DFT results

Al2CLa2Mn2 (No. 12) / r2SCAN (remark: another spin order may be lower) / magnetic moment: 5.84 μB per formula unit
Y5Cu2Zn (I4/mcm) / r2SCAN / magnetic moment: 0.66 μB per formula unit
Co4NiO8PdPt2 (No. 12) / PBE (remark: doubtful; another spin order may be lower) / magnetic moment: 0.72 μB per formula unit
Cl6OSW (No. 1) / r2SCAN+rVV10 / magnetic moment: 0.00 μB per formula unit
Ta5Se2 (I4/mmm) / r2SCAN+rVV10 / magnetic moment: 0.00 μB per formula unit
Be12Nb (No. 139) / r2SCAN / magnetic moment: 0.00 μB per formula unit
Co5Ni2Pt3 (No. 10) / LDA (remark: doubtful; another spin order may be lower) / magnetic moment: 10.63 μB per formula unit
LiAg2Zn (Fm-3m) / r2SCAN / magnetic moment: 0.00 μB per formula unit
B8CoFe6Ni (No. 6) / revPBE (remark: another spin order may be lower) / magnetic moment: 5.77 μB per formula unit
MgPt2Ti (No. 59) / r2SCAN / magnetic moment: 0.00 μB per formula unit
Cd6TeSe5 (Pmm2) / r2SCAN+rVV10 / magnetic moment: 0.00 μB per formula unit
Mn2OSe (No. 166) / PBE (remark: another spin order may be lower) / magnetic moment: 8.09 μB per formula unit
CrF6Rb2V (No. 123) / r2SCAN+U / magnetic moment: 0.00 μB per formula unit
FeMg2O4 (No. 65) / r2SCAN+U / magnetic moment: 0.00 μB per formula unit
NaNbS2 (No. 194) / r2SCAN / magnetic moment: 0.00 μB per formula unit
Mg2Mn2SeTe3 (No. 115) / AM05 (remark: not the ground state) / magnetic moment: 10.0 μB per formula unit
Fe3Pd (No. 225) / r2SCAN / magnetic moment: 9.22 μB per formula unit
cubic NiS2 / optB86b-vdW (remark: in its own antiferromagnetic order) / magnetic moment: 0.00 μB per formula unit
RbSe2Tb (No. 166) / PBE (remark: 4f moments left out) / magnetic moment: 0.00 μB per formula unit
AsSb3Te3 (No. 166) / r2SCAN / magnetic moment: 0.00 μB per formula unit
EuHgO2 (No. 182) / PBE+U (remark: another spin order may be lower) / magnetic moment: 6.99 μB per formula unit
BiRh2Sn (No. 187) / r2SCAN / magnetic moment: 0.00 μB per formula unit
K12O6W (No. 147) / r2SCAN / magnetic moment: 0.00 μB per formula unit
AlCNa3O7Si (No. 11) / HSE06 / magnetic moment: 0.00 μB per formula unit
AsMnRu (No. 189) / PBEsol / magnetic moment: 3.91 μB per formula unit
TcSi2 (I4/mmm) / r2SCAN / magnetic moment: 0.00 μB per formula unit
AlC2GaHf4 (No. 187) / LDA / magnetic moment: 0.00 μB per formula unit
FeNi12Si3 (No. 123) / r2SCAN / magnetic moment: 6.44 μB per formula unit
Al2S4Zn (No. 82) / r2SCANh / magnetic moment: 0.00 μB per formula unit
NiP2U2 (No. 194) / r2SCAN / magnetic moment: 0.00 μB per formula unit
Mn9Co8CuAl18 (C2/m) / r2SCAN / magnetic moment: 22.60 μB per formula unit
PdTeS (Pca21) / r2SCAN / magnetic moment: 0.00 μB per formula unit